Crystal, Space group, Method, Unit-cell volume (Z = 4) [Å³], Volume per atom [Å³]
LiNbF6, Fm-3m, hybrid DFT (HSE06), 483.2, 15.10